Within HSE06+D3, monoclinic indium telluride InTe (space group C2/m) is found to have a net magnetic moment of 0.00 μB/formula unit.
hexagonal intermetallic Mo₂Co₃Ni (space group P6̄m2) was studied in r²SCAN (remark: another spin order may be lower), where its net moment equals 4.80 μB per formula unit.
Within GGA-PBE, beta-SiZr (space group Cmcm) is found to have a net moment of 0.00 μB per formula unit.
Within r²SCAN, orthorhombic barium copper vanadium sulfide BaCuVS₃ (space group Cmcm) is found to have a magnetic moment of 2.00 μB per formula unit.
Within r²SCAN+rVV10, LuAgTe2 (space group P21/m) is found to have a net moment of 0.00 μB/formula unit.
Within r²SCAN, NiPtAl2 (space group Fm-3m) is found to have a magnetic moment of 0.00 μB per formula unit.
Within r²SCAN, Yb4ZrN4 (space group C2/m) (remark: the magnetic order is undecided) is found to have a magnetic moment of 2.20 μB/formula unit.
Within r²SCANh, tetragonal B₁₅Cu₁₆MnS₃₂ (space group P4̄) (remark: the magnetic order is undecided) is found to have a magnetic moment per formula unit of 4.00 μB.
Within r²SCAN+rVV10, tetragonal niobium arsenide NbAs (space group I4₁md) is found to have a net moment per formula unit of 0.00 μB.
orthorhombic bismuth oxide Bi₂O₃ (space group Pnma) was studied in r²SCAN+rVV10, where its net magnetic moment equals 0.00 μB per formula unit.
Within BLYP, full-Heusler Co₂GaTi is found to have a magnetic moment of 1.01 μB/formula unit.
Within r²SCAN, tetragonal intermetallic ZrNbMn₂ (space group P4/mmm) is found to have a net magnetic moment per formula unit of 3.9 μB.
ordered inverse spinel Mn₂O₄Ti was studied in r²SCAN+U, where its magnetic moment equals 0.00 μB per formula unit.
Within r²SCAN+rVV10, MnAsSe4 (space group C2/m) is found to have a magnetic moment per formula unit of 2.41 μB.
Chevrel-phase AgMo₆Se₈ was studied in r²SCAN (remark: the magnetic order is undecided), where its net magnetic moment equals 0.00 μB/formula unit.
tetragonal B₂GeOs₅Ta₂ (space group P4/mbm) was studied in GGA-PBEsol, where its net moment equals 0.00 μB/formula unit.